DFT results

Crystal & Symmetry & Functional & Result \\
\hline
rhombohedral KIrSe2 & R-3m, no. 166 & MACE-MPA-0 (machine-learned potential) & unit cell volume (hexagonal axes) 281.2 Å³; number of formula units Z 3 \\
tetragonal ZrO2 & P4_2/nmc, no. 137 & PET-OMat-S+D3(BJ) (machine-learned potential) & unit cell volume (6 atoms) 67.85 Å³ \\
monoclinic Y2BiSbS6 & Pm, no. 6 & DFT (PBEsol) & unit cell volume 228.1 Å³; number of atoms in the cell 10 \\
TiMnGa2 & P4/mmm & MACE-MPA-0 (machine-learned potential) & unit cell volume (4 atoms) 58.93 Å³ \\
orthorhombic VCoSi & Pnma, no. 62 & DFT (PBEsol) & unit cell volume (12 atoms) 140.1 Å³ \\
orthorhombic Rb2P5N & Fmmm, no. 69 & PET-OMat-S+D3(BJ) (machine-learned potential) & unit cell volume (32 atoms) 982.4 Å³ \\
trigonal K2Cd2W2Te4Br3Cl3 & P3, no. 143 & r2SCAN+rVV10 & unit cell volume (32 atoms) 923.2 Å³ \\
CsYbBr3 & Pm-3m & r2SCAN meta-GGA & unit cell volume (5 atoms) 185.9 Å³ \\
tetragonal TiRu2RhAl2 & P4mm, no. 99 & SG4 & unit cell volume 81.20 Å³; number of formula units Z 1; volume per atom 13.53 Å³ \\
tetragonal Na2TaNbO6 & P4/m, no. 83 & DFT (PBEsol) & unit cell volume (10 atoms) 118.7 Å³ \\
rhombohedral LiAlSe2 & R3m, no. 160 & PBE+D3(BJ) & unit cell volume (hexagonal axes, 12 atoms) 269.1 Å³ \\
SrMn2P2 & I4/mmm & r2SCAN+rVV10 & unit cell volume 194.6 Å³; number of formula units Z 2; volume per atom 19.46 Å³ \\
rhombohedral Pb7S4Se3 & R3m, no. 160 & PET-OMat-S (machine-learned potential) & unit cell volume (hexagonal axes) 1189 Å³; number of atoms in the cell 42 \\
triclinic LiY7Ni7CrF40 & P1, no. 1 & r2SCAN+U & unit cell volume (56 atoms) 786.2 Å³ \\
NbMoN & P4/nmm & PET-OMAD-S (machine-learned potential) & unit cell volume 73.12 Å³; number of atoms in the cell 6 \\
trigonal GaGe5 & P-3m1, no. 164 & vdW-DF3-opt2 & unit cell volume (6 atoms) 115.3 Å³ \\